DFT results

| compound | symmetry | theory | result |
|---|---|---|---|
| MgAg2SiS4 | Fmm2 | r2SCAN | cell volume V (32 atoms) 691.7 Å³ |
| Ti2TaGe3 | Cmmm | PBEsol | volume of the conventional unit cell 189.9 Å³; number of formula units Z 2 |